Simulation summary

AlB3N2As2 [P3m1] by rev-vdW-DF2 => unit cell volume 101.5 Å³, number of formula units Z 1, volume per atom 12.69 Å³
MgHgSe₂ [P-4m2] by MS2 => unit cell volume 110.3 Å³, number of formula units Z 1
YScN₂ [Cmmm] by PBEsol => unit cell volume (24 atoms) 307.0 Å³, volume per atom 12.79 Å³
TlSH [P21/m] by r²SCAN+rVV10 => unit cell volume (Z = 2) 123.3 Å³
MgCd₂Hg₂Te₅ [I-4m2] by r2SCAN => unit cell volume 701.2 Å³, number of formula units Z 2
AgGa5Te8 [C2] by r²SCAN+rVV10 => unit cell volume 859.3 Å³, number of atoms in the cell 28
CaAu₇Ga₂Sn₂ [Cmmm] by r2SCAN => unit cell volume (24 atoms) 483.6 Å³
HfTi₃C₄ [Cmmm] by HISS => unit cell volume 168.8 Å³, number of formula units Z 2, volume per atom 10.55 Å³
TiP2 [P-62m] by r2SCAN => unit cell volume 135.9 Å³, number of formula units Z 3
bismuth(I) iodide (BiI) [Fm-3m] by PBE+D3(BJ) => unit cell volume 292.6 Å³, number of atoms in the cell 8
MgCdTeS [Pm] by r2SCAN => unit cell volume 235.3 Å³, number of atoms in the cell 8, volume per atom 29.41 Å³
CdTiO3 [Pna21] by r²SCANh => unit cell volume 218.6 Å³, number of formula units Z 4
YScPb [I4/mmm] by PBE => unit cell volume 330.2 Å³, number of atoms in the cell 12, volume per atom 27.52 Å³
PtTe [R-3m] by r²SCAN+D4 => unit cell volume (hexagonal axes) 287.3 Å³, number of formula units Z 6
Al₂ZrO₅ [Cmcm] by MACE-MPA-0 (machine-learned potential) => unit cell volume 369.8 Å³, number of formula units Z 4
bismuth indate (BiInO₃) [R3c] by r2SCAN => unit cell volume (hexagonal axes) 435.2 Å³, number of atoms in the cell 30
TiZrTaV [Pmm2] by MACE-MPA-0 (machine-learned potential) => unit cell volume (Z = 1) 71.38 Å³
Na₂GeS₃ [Cmc2₁] by rSCAN => unit cell volume 598.8 Å³, number of formula units Z 4
BiIrO₃ [Cc] by r²SCAN+rVV10 => unit cell volume (160 atoms) 2194 Å³
CdAlInTe₄ [I-4] by PET-OMat-S+D3(BJ) (machine-learned potential) => unit cell volume (Z = 2) 462.5 Å³
CaHg [Cmcm] by PBEsol => unit cell volume 218.2 Å³, number of formula units Z 4, volume per atom 27.27 Å³
La4SbSe2S [Imma] by PBEsol => unit cell volume (Z = 4) 902.5 Å³, volume per atom 28.20 Å³
Na₅Mn₆Pd₁₂O₃₆ [Cm] by r²SCAN+U => unit cell volume (118 atoms) 1525 Å³
SrHf(BO3)2 [P-31c] by r2SCAN => unit cell volume 243.8 Å³, number of atoms in the cell 20, volume per atom 12.19 Å³
Ag5Pt [Pmmm] by GAM => unit cell volume (Z = 1) 110.8 Å³
Co3Mn2Al2Ni [P-4m2] by PBEsol => unit cell volume (8 atoms) 90.41 Å³
ZrSnSe₄ [P2/m] by PBE+D3(BJ) => unit cell volume (Z = 1) 151.1 Å³
ZrTiIr [Imma] by r2SCAN => unit cell volume (Z = 4) 210.0 Å³
ZrTiV₂Pd₁₂ [I4/mmm] by PBEsol => unit cell volume 467.7 Å³, number of formula units Z 2
NiCu₄Ge [P-3m1] by r2SCAN => unit cell volume (12 atoms) 141.0 Å³
ordered Ca₀.₂₅Sr₀.₇₅ [Pm-3m] by r2SCAN => unit cell volume 212.5 Å³, number of atoms in the cell 4
RbCrClF2 [Cmcm] by r²SCAN+U => unit cell volume 442.6 Å³, number of atoms in the cell 20